Simulation summary

| crystal | space group | functional | result |
|---|---|---|---|
| Hg2CuSn | Fm-3m | DFT-PBE | conventional cell volume (16 atoms) 357.6 Å³ |
| TiCoPtAl | Pmmm | MACE-MPA-0 (machine-learned potential) | conventional cell volume 55.40 Å³; number of formula units Z 1 |
| In3NAs2 | P3m1 | DFT-r2SCAN | conventional cell volume (Z = 1) 143.2 Å³ |
| Bi2CdSe4 | C2/m | r2SCAN+rVV10 | conventional cell volume (28 atoms) 768.6 Å³; volume per atom 27.45 Å³ |
| KMgNiF7 | Imma | DFT-r2SCAN | conventional cell volume (Z = 4) 541.6 Å³ |
| HgZnO2 | Pna21 | DFT-r2SCAN | conventional cell volume 253.8 Å³; number of formula units Z 4 |
| antiperovskite Fe3GaC | - | DFT-PBE | conventional cell volume (5 atoms) 54.07 Å³ |
| Li2Fe3TaO8 | C2/m | PBE+U | conventional cell volume (28 atoms) 315.0 Å³ |
| TaHg2Ga | P4/mmm | DFT-r2SCAN | conventional cell volume (4 atoms) 74.12 Å³ |
| GaCrMo2O8 | Immm | DFT-HSE06 | conventional cell volume 247.9 Å³; number of formula units Z 2 |
| HfFe5 | F-43m | DFT-PBEsol | conventional cell volume (Z = 4) 300.3 Å³ |
| MgZnCd2STe3 | Pm | DFT-HSE06 | conventional cell volume 244.4 Å³; number of formula units Z 1 |